HoRh(100) slab (Pm-3m), Ho termination above Rh and, on the other side, Rh termination above Ho by DFT (r2SCAN) -> surface energy γ̄ (mean of top and bottom surfaces) 2.07 J m-2, average of the principal surface stresses (mean of both faces, tension positive) -0.9 N/m